1. HfNb2VC4 [#160]: r2SCAN meta-GGA unit-cell volume (hexagonal axes) 262.9 Å³, number of formula units Z 3
2. GeS [#26]: r2SCAN meta-GGA unit-cell volume (8 atoms) 183.7 Å³
3. chalcopyrite ZnSnAs2 [#122]: HSEsol unit cell volume 395.8 Å³, number of atoms in the cell 16
4. BaAu3 [P63/mmc]: DFT (PBE) cell volume V (Z = 2) 212.7 Å³
5. Ta3WGe3 [#160]: r2SCAN meta-GGA unit cell volume (hexagonal axes) 350.8 Å³, number of atoms in the cell 21
6. Cu8FeGa7O16 [#1]: HSEsol volume of the conventional unit cell (32 atoms) 368.0 Å³
7. Sr3CrP3 [#64]: r2SCAN+rVV10 volume of the conventional unit cell (Z = 8) 1480 Å³
8. K3GdF6 [#14]: r2SCAN0 volume of the unit cell (Z = 2) 375.0 Å³
9. TiMoPt2Al4 [Pmmm]: HSEsol cell volume V 117.1 Å³, number of atoms in the cell 8
10. SnSiGe2 [P3m1]: DFT (PBE) conventional cell volume (4 atoms) 103.3 Å³, volume per atom 25.82 Å³
11. Nd2SmPa3O12 [#74]: r2SCAN meta-GGA unit cell volume (Z = 4) 974.9 Å³
12. LaCu4Al8 [#139]: PET-MAD-S 1.6 (machine-learned potential) cell volume 402.0 Å³, number of formula units Z 2, volume per atom 15.46 Å³
13. MgNiSi [Pnma]: DFT (PBEsol) conventional cell volume (Z = 4) 167.7 Å³
14. Ga2AlNAs2 [#119]: DFT-LDA unit cell volume (12 atoms) 218.1 Å³
15. KTlCu2Br2Cl2 [#5]: DFT-LDA volume of the unit cell (Z = 2) 403.5 Å³, volume per atom 25.22 Å³
16. CaVAsBr [#25]: DFT (PBEsol) unit cell volume (Z = 1) 96.18 Å³
17. Ti2SiO6 [#9]: MACE-MPA-0 (machine-learned potential) unit-cell volume 620.7 Å³, number of atoms in the cell 36
18. CsBa4SrTa3Nb3O18 [Pmm2]: r2SCAN meta-GGA volume of the conventional unit cell 410.4 Å³, number of formula units Z 1
19. LaZnPO [#166]: HSE03 unit cell volume (hexagonal axes, Z = 6) 445.0 Å³
20. hexagonal TaB2: MACE-MPA-0 (machine-learned potential) unit-cell volume (3 atoms) 27.66 Å³
21. CaCd2Zn3 [#65]: r2SCAN meta-GGA unit-cell volume (12 atoms) 238.8 Å³, volume per atom 19.90 Å³
22. TiGeSb [#129]: r2SCAN+rVV10 volume of the unit cell (6 atoms) 111.7 Å³
23. CoMnSe2 [#8]: r2SCAN meta-GGA volume of the conventional unit cell (Z = 2) 165.8 Å³
24. Ru2NiAl3 [#65]: DFT (PBEsol) unit-cell volume 152.7 Å³, number of formula units Z 2, volume per atom 12.72 Å³